DFT results

crystal; space group; system; functional; proportion of the equilibrium crystal habit covered by {001} faces [%]
Ba2CuScO4; No. 123; face: (0 0 1); r²SCAN+U; 0.0